Simulation summary

Compound	Space group	Method	Remark	Result
GeTe2	P41212, No. 92	PBEsol	-	unit-cell volume 378.4 Å³; number of atoms in the cell 12
AlNbRhRu	P4mm, No. 99	r2SCAN	-	unit-cell volume 58.16 Å³; number of formula units Z 1
CaCdO4V	Cm, No. 8	PBEsol	-	unit-cell volume (Z = 2) 188.2 Å³
O4TiZr	P21/c, No. 14	LAK	-	unit-cell volume (12 atoms) 142.4 Å³; volume per atom 11.87 Å³
CdCu2Se4Si	I-42m, No. 121	WC	-	unit-cell volume 352.7 Å³; number of atoms in the cell 16; volume per atom 22.05 Å³
GaIn2P3	I-4m2, No. 119	MACE-MPA-0 (machine-learned potential)	-	unit-cell volume (12 atoms) 296.7 Å³
Cd7Pt3	Imm2, No. 44	r2SCAN	-	unit-cell volume 1770 Å³; number of formula units Z 8; volume per atom 22.12 Å³
Cu2GeSiZr2	P21/m, No. 11	r2SCAN	-	unit-cell volume 189.2 Å³; number of atoms in the cell 12; volume per atom 15.77 Å³
N2OSi2	Cmc21, No. 36	r2SCAN	-	unit-cell volume 237.4 Å³; number of atoms in the cell 20
Cu	Fm-3m, No. 225	revPBE	-	unit-cell volume 49.50 Å³; number of atoms in the cell 4; volume per atom 12.37 Å³
CdHgSSe	R3m	PET-OMat-S+D3(BJ) (machine-learned potential)	-	unit-cell volume (hexagonal axes) 327.6 Å³; number of formula units Z 3
CrNiPd2	I-4m2, No. 119	r2SCAN	doubtful	unit-cell volume (8 atoms) 109.4 Å³